First-principles data

When Fe2Ni9Ga (P4/mmm) is calculated with r2SCAN, the magnetic moment is 11.68 μB/formula unit.
When Br$_6$RuTc (P$\bar{3}$1m, trigonal) is calculated with r²SCAN+rVV10, the magnetic moment is 0.00 μB per formula unit.
When Br$_2$Cl$_4$K$_2$Mn (I4/mmm, tetragonal) is calculated with LDA (remark: another spin order may be lower), the total spin moment is 3.00 μB per formula unit.
When BaAg2IrF8 (P2/m) is calculated with optB88-vdW (remark: other calculations of this phase find no net moment), the net moment per formula unit is 0.97 μB.
We ran SCAN on FeNi$_4$ (Immm, orthorhombic) and found that its net magnetic moment is 5.77 μB/formula unit.
When Cr$_5$S$_8$ (C2/m, monoclinic) is calculated with r2SCAN (remark: the magnetic order is undecided), the net magnetic moment is 8.00 μB/formula unit.
We ran r2SCAN on CrLu$_3$Mg$_2$S$_8$ (R$\bar{3}$m, rhombohedral) and found that its magnetic moment is 0.00 μB per formula unit.
We ran r2SCAN on tetragonal sodium thiophosphate (P$\bar{4}$2$_1$c, tetragonal) and found that its total spin moment per formula unit is 0.00 μB.